r2SCAN+U predicts that orthorhombic Ba$_6$Mo$_3$O$_{11}$ (Immm) has a volume of the unit cell of 665.6 Å³ and a number of atoms in the cell of 40. r2SCAN gives rhombohedral SrIn$_2$P$_2$ (R$\bar{3}$m) a volume of the unit cell (hexagonal axes) of 396.8 Å³, a number of atoms in the cell of 15 and a volume per atom of 26.45 Å³. PBE predicts that orthorhombic V$_3$NbC$_4$ (Cmmm) has a volume of the unit cell of 153.7 Å³ and a number of atoms in the cell of 16. EAM (force field) predicts that Fe2CoPd (P4/mmm) has a volume of the unit cell (Z = 1) of 49.98 Å³ and a volume per atom of 12.50 Å³. PET-MAD-S 1.6 (machine-learned potential) gives orthorhombic Ti$_3$CuZn$_2$CdSi$_2$ (Amm2) a volume of the unit cell of 272.6 Å³, a number of atoms in the cell of 18 and a volume per atom of 15.15 Å³. PBEsol predicts that orthorhombic CdMg$_3$Se$_4$ (Pmm2) has a volume of the unit cell of 213.2 Å³ and a number of formula units Z of 1. PET-OMat-S (machine-learned potential) gives orthorhombic Co$_3$NiSi$_8$ (Pmmm) a volume of the unit cell of 154.2 Å³ and a number of atoms in the cell of 12. r2SCAN+rVV10 gives tetragonal LiIn$_2$Al$_2$Sb$_3$Te$_2$ (I$\bar{4}$m2) a volume of the unit cell (20 atoms) of 629.0 Å³. r2SCAN+D3(BJ) gives AgGaTe2 (I-42d) a volume of the unit cell (16 atoms) of 479.7 Å³. PET-OMat-S (machine-learned potential) gives tetragonal BaAuCuGe$_2$ (I$\bar{4}$m2) a volume of the unit cell (10 atoms) of 221.3 Å³ and a volume per atom of 22.13 Å³. PBEsol gives Fe3B2 (P4/mbm) a volume of the unit cell (10 atoms) of 83.60 Å³. r2SCAN predicts that hexagonal ScNb$_3$O$_6$ (P6$_3$22) has a volume of the unit cell (20 atoms) of 237.6 Å³. SevenNet-0 (machine-learned potential) predicts that orthorhombic V$_2$MoSi (Ama2) has a volume of the unit cell (Z = 4) of 218.6 Å³. rev-vdW-DF2 gives Ir3Si2 (C2/m) a volume of the unit cell of 143.3 Å³, a number of atoms in the cell of 10 and a volume per atom of 14.33 Å³. HSE06 gives rhombohedral Cd$_2$TiNbO$_6$ (R$\bar{3}$) a volume of the unit cell (hexagonal axes) of 888.0 Å³ and a number of atoms in the cell of 60. HSE06 gives trigonal Mo$_3$Co$_4$Sn$_2$ (P$\bar{3}$m1) a volume of the unit cell of 131.1 Å³ and a number of atoms in the cell of 9. PBE gives tetragonal BaZrO$_2$Se (P4/mmm) a volume of the unit cell of 101.3 Å³ and a number of atoms in the cell of 5. PBE+U gives Gd3Ge2Si3 (P-62c) a volume of the unit cell (16 atoms) of 337.6 Å³. PET-OMat-S (machine-learned potential) gives tetragonal YFe$_2$CoC (P4/mmm) a volume of the unit cell (Z = 1) of 60.04 Å³ and a volume per atom of 12.01 Å³. r2SCAN+D3(BJ) predicts that trigonal PtSSe (P3m1) has a volume of the unit cell (Z = 4) of 237.0 Å³. PBEsol predicts that double perovskite Ba$_2$InTaO$_6$ has a volume of the unit cell (40 atoms) of 566.9 Å³. PBEsol gives monoclinic Au$_3$Co$_2$NiO$_6$ (C2/m) (remark: not the ground state) a volume of the unit cell of 261.6 Å³, a number of atoms in the cell of 24 and a volume per atom of 10.90 Å³. PET-OMat-S (machine-learned potential) predicts that rhombohedral Hg$_2$Zn$_5$S$_5$Se$_2$ (R3m) has a volume of the unit cell (hexagonal axes) of 965.8 Å³ and a number of atoms in the cell of 42. r2SCAN gives AlGe3C3N (Pm) a volume of the unit cell of 93.16 Å³ and a number of formula units Z of 1.